Task: estimate the DFT (r2SCAN) result for LaCu5 (F-43m).
Answer: volume of the unit cell (24 atoms) 364.3 Å³ and volume per atom 15.18 Å³

Task: estimate the PET-OMat-S (machine-learned potential) result for Hf2Ni4ZnGa (P-31m).
Answer: cell volume 345.0 Å³ and number of formula units Z 3

Task: estimate the HSE03 result for FeSi-type ZrSb.
Answer: volume of the conventional unit cell (Z = 4) 180.0 Å³

Task: estimate the rMS-RPBEl result for GeSiO4 (Cmmm).
Answer: cell volume 104.8 Å³ and number of formula units Z 2

Task: estimate the DFT-PBEsol result for W3Mo (Ama2).
Answer: unit cell volume 253.5 Å³, number of formula units Z 4 and volume per atom 15.85 Å³

Task: estimate the PBEsol+D3(BJ) result for RbHInBP2O9 (P-1).
Answer: conventional cell volume 359.2 Å³, number of formula units Z 2 and volume per atom 11.97 Å³

Q: What does r²SCAN+rVV10 give for LaAcF6 (Pmma)?
A: The volume of the unit cell (Z = 2) is 228.5 Å³.

Task: estimate the DFT-PBEsol result for V2In (Cmcm).
Answer: cell volume 184.9 Å³ and number of atoms in the cell 12

Task: estimate the DFT (r2SCAN) result for KH2PO4 (Fdd2).
Answer: unit-cell volume (64 atoms) 774.4 Å³

Q: What does DFT (r2SCAN) give for MgCo2P2 (Fmmm)?
A: The unit cell volume is 250.4 Å³ and the number of formula units Z is 4.

Task: estimate the DFT (r2SCAN) result for Fe2Ga3Al5 (P21).
Answer: volume of the conventional unit cell 1282 Å³, number of formula units Z 8 and volume per atom 16.03 Å³

Task: estimate the r²SCAN+U result for TlCrMo2O8 (Pnma).
Answer: unit cell volume (48 atoms) 745.0 Å³